Simulation summary

orthorhombic Ca$_5$Pd$_4$ intermetallic (space group No. 62) by r²SCAN -> energy above the hull (EAH) 1 meV per atom, cohesive energy E$_c$ 3.62 eV atom⁻¹, electronic density of states at the Fermi level N(E$_F$) 0.36 per eV per atom, band-structure Sommerfeld coefficient γ$_{band}$ 7.65 mJ/(mol K²), volumetric mass density 4.76 g cm⁻³
tetragonal ScCoNi$_2$C (scandium cobalt nickel carbide) (space group No. 123) by r²SCAN -> energy above the hull (EAH) 83 meV per atom, cohesive energy E$_c$ 5.37 eV atom⁻¹, electronic density of states at the Fermi level N(E$_F$) 0.38 per eV per atom, band-structure Sommerfeld coefficient γ$_{band}$ 4.45 mJ/(mol K²), volumetric mass density 6.83 g cm⁻³
tetragonal LaSc$_5$Ir$_4$ intermetallic (space group No. 123) by r²SCAN -> energy above the hull (EAH) 41 meV per atom, cohesive energy E$_c$ 6.15 eV atom⁻¹, electronic density of states at the Fermi level N(E$_F$) 0.33 per eV per atom, band-structure Sommerfeld coefficient γ$_{band}$ 7.7 mJ/(mol K²), volumetric mass density 9.75 g cm⁻³, formation energy with SOC -0.882 eV atom⁻¹
orthorhombic Tb$_2$Ni$_3$B$_6$ (terbium nickel boride) (space group No. 65) by r²SCAN -> energy above the hull (EAH) 14 meV per atom, electronic density of states at the Fermi level N(E$_F$) 0.31 per eV per atom, band-structure Sommerfeld coefficient γ$_{band}$ 8.1 mJ/(mol K²), volumetric mass density 8.01 g cm⁻³, net magnetic moment excluding 4f moments 0.57 μB per formula unit
orthorhombic La$_6$GaAl$_2$ intermetallic (space group No. 71) by r²SCAN -> energy above the hull (EAH) 85 meV per atom, cohesive energy E$_c$ 4.04 eV atom⁻¹, electronic density of states at the Fermi level N(E$_F$) 1.14 per eV per atom, band-structure Sommerfeld coefficient γ$_{band}$ 24.21 mJ/(mol K²), volumetric mass density 5.51 g cm⁻³
tetragonal HfTiMnFe intermetallic (space group No. 99) by r²SCAN -> energy above the hull (EAH) 85 meV per atom, cohesive energy E$_c$ 4.84 eV atom⁻¹, electronic density of states at the Fermi level N(E$_F$) 1.02 per eV per atom, band-structure Sommerfeld coefficient γ$_{band}$ 9.60 mJ/(mol K²), volumetric mass density 8.97 g cm⁻³, formation energy with SOC -0.108 eV atom⁻¹
cubic MgCo$_2$Ge (magnesium cobalt germanide) (space group No. 225) by r²SCAN -> energy above the hull (EAH) 130 meV per atom, cohesive energy E$_c$ 3.79 eV atom⁻¹, electronic density of states at the Fermi level N(E$_F$) 0.21 per eV per atom, band-structure Sommerfeld coefficient γ$_{band}$ 2.00 mJ/(mol K²), volumetric mass density 7.32 g cm⁻³
monoclinic ordered Sc$_3$In$_{1.5}$Al$_{0.5}$ (space group No. 11) by r²SCAN -> energy above the hull (EAH) 56 meV per atom, cohesive energy E$_c$ 3.93 eV atom⁻¹, electronic density of states at the Fermi level N(E$_F$) 0.57 per eV per atom, band-structure Sommerfeld coefficient γ$_{band}$ 6.70 mJ/(mol K²), volumetric mass density 4.80 g cm⁻³
Nb6FeCu (space group I4/mmm) by r²SCAN -> energy above the hull (EAH) 96 meV per atom, cohesive energy E$_c$ 5.81 eV atom⁻¹, electronic density of states at the Fermi level N(E$_F$) 0.96 per eV per atom, band-structure Sommerfeld coefficient γ$_{band}$ 18.16 mJ/(mol K²), volumetric mass density 8.50 g cm⁻³
orthorhombic ScZrAg intermetallic (space group No. 63) by r²SCAN -> energy above the hull (EAH) 46 meV per atom, cohesive energy E$_c$ 4.33 eV atom⁻¹, electronic density of states at the Fermi level N(E$_F$) 0.91 per eV per atom, band-structure Sommerfeld coefficient γ$_{band}$ 6.45 mJ/(mol K²), volumetric mass density 6.41 g cm⁻³
Ni2CuAl (space group Fm-3m) by r²SCAN -> energy above the hull (EAH) 24 meV per atom, cohesive energy E$_c$ 4.56 eV atom⁻¹, electronic density of states at the Fermi level N(E$_F$) 0.52 per eV per atom, band-structure Sommerfeld coefficient γ$_{band}$ 4.88 mJ/(mol K²), volumetric mass density 7.67 g cm⁻³
Ti2InGa (space group P4/mmm) by r²SCAN -> energy above the hull (EAH) 24 meV per atom, cohesive energy E$_c$ 4.05 eV atom⁻¹, electronic density of states at the Fermi level N(E$_F$) 0.62 per eV per atom, band-structure Sommerfeld coefficient γ$_{band}$ 5.88 mJ/(mol K²), volumetric mass density 6.77 g cm⁻³
orthorhombic Sc$_5$Sb$_2$Te$_2$ (space group No. 64) by r²SCAN -> energy above the hull (EAH) 90 meV per atom, cohesive energy E$_c$ 4.38 eV atom⁻¹, electronic density of states at the Fermi level N(E$_F$) 0.82 per eV per atom, band-structure Sommerfeld coefficient γ$_{band}$ 17.46 mJ/(mol K²), volumetric mass density 5.62 g cm⁻³, formation energy with SOC -1.067 eV atom⁻¹
trigonal Rb$_3$LiCa$_2$F$_9$ (rubidium lithium calcium fluoride) (space group No. 164) by r²SCAN -> energy above the hull (EAH) 66 meV per atom, cohesive energy E$_c$ 4.31 eV atom⁻¹, electronic density of states at the Fermi level N(E$_F$) 0.72 per eV per atom, band-structure Sommerfeld coefficient γ$_{band}$ 25.3 mJ/(mol K²), volumetric mass density 3.52 g cm⁻³
orthorhombic Sr$_2$NiPdGa$_4$ intermetallic (space group No. 38) by r²SCAN -> energy above the hull (EAH) 35 meV per atom, cohesive energy E$_c$ 3.54 eV atom⁻¹, electronic density of states at the Fermi level N(E$_F$) 0.41 per eV per atom, band-structure Sommerfeld coefficient γ$_{band}$ 7.68 mJ/(mol K²), volumetric mass density 6.13 g cm⁻³
rhombohedral La$_3$Pt$_7$Cu$_2$ intermetallic (space group No. 166) by r²SCAN -> energy above the hull (EAH) 13 meV per atom, cohesive energy E$_c$ 5.90 eV atom⁻¹, electronic density of states at the Fermi level N(E$_F$) 0.54 per eV per atom, band-structure Sommerfeld coefficient γ$_{band}$ 15.1 mJ/(mol K²), volumetric mass density 14.15 g cm⁻³, formation energy with SOC -0.931 eV atom⁻¹
tetragonal Sc$_2$Mg$_3$Ru intermetallic (space group No. 123) by r²SCAN -> energy above the hull (EAH) 0.0 meV per atom, cohesive energy E$_c$ 3.54 eV atom⁻¹, electronic density of states at the Fermi level N(E$_F$) 0.41 per eV per atom, band-structure Sommerfeld coefficient γ$_{band}$ 5.88 mJ/(mol K²), volumetric mass density 3.49 g cm⁻³
tetragonal LiSr$_2$Pt$_4$Si$_3$ (lithium strontium platinum silicide) (space group No. 115) by r²SCAN -> energy above the hull (EAH) 20 meV per atom, cohesive energy E$_c$ 5.16 eV atom⁻¹, electronic density of states at the Fermi level N(E$_F$) 0.50 per eV per atom, band-structure Sommerfeld coefficient γ$_{band}$ 11.8 mJ/(mol K²), volumetric mass density 9.48 g cm⁻³, formation energy with SOC -0.946 eV atom⁻¹
ScZr3 (space group P63/mmc) by r²SCAN -> energy above the hull (EAH) 7 meV per atom, cohesive energy E$_c$ 5.28 eV atom⁻¹, electronic density of states at the Fermi level N(E$_F$) 0.70 per eV per atom, band-structure Sommerfeld coefficient γ$_{band}$ 6.60 mJ/(mol K²), volumetric mass density 5.61 g cm⁻³
tetragonal InOY$_2$Zr (space group P4/mmm, No. 123) by r²SCAN -> energy above the hull (EAH) 141 meV per atom, cohesive energy E$_c$ 5.27 eV atom⁻¹, electronic density of states at the Fermi level N(E$_F$) 0.50 per eV per atom, band-structure Sommerfeld coefficient γ$_{band}$ 5.95 mJ/(mol K²), volumetric mass density 6.42 g cm⁻³
orthorhombic La$_3$Mg$_3$Ga$_8$ intermetallic (space group No. 71) by r²SCAN -> energy above the hull (EAH) 24 meV per atom, cohesive energy E$_c$ 3.40 eV atom⁻¹, electronic density of states at the Fermi level N(E$_F$) 0.38 per eV per atom, band-structure Sommerfeld coefficient γ$_{band}$ 12.5 mJ/(mol K²), volumetric mass density 5.80 g cm⁻³
trigonal Ti$_3$VIn$_2$ intermetallic (space group No. 164) by r²SCAN -> energy above the hull (EAH) 48 meV per atom, cohesive energy E$_c$ 4.09 eV atom⁻¹, electronic density of states at the Fermi level N(E$_F$) 0.68 per eV per atom, band-structure Sommerfeld coefficient γ$_{band}$ 9.66 mJ/(mol K²), volumetric mass density 6.53 g cm⁻³
tetragonal Rh$_2$BaGeAs (space group No. 107) by r²SCAN -> energy above the hull (EAH) 0.0 meV per atom, cohesive energy E$_c$ 4.83 eV atom⁻¹, electronic density of states at the Fermi level N(E$_F$) 0.44 per eV per atom, band-structure Sommerfeld coefficient γ$_{band}$ 5.15 mJ/(mol K²), volumetric mass density 7.53 g cm⁻³
CoFeGe4 (space group Cmmm) by r²SCAN -> energy above the hull (EAH) 191 meV per atom, cohesive energy E$_c$ 4.04 eV atom⁻¹, electronic density of states at the Fermi level N(E$_F$) 0.20 per eV per atom, band-structure Sommerfeld coefficient γ$_{band}$ 2.88 mJ/(mol K²), volumetric mass density 6.76 g cm⁻³